We ran r²SCAN on hexagonal Zr3NiRhPdAl3 (P-6, hexagonal) and found that its ħω_ph at 50% of cumulative ρ(77 K) is 10 meV.
When Ni2Zn11 (I-43m) is calculated with r²SCAN, the ħω_ph at 50% of cumulative ρ(77 K) is 11 meV.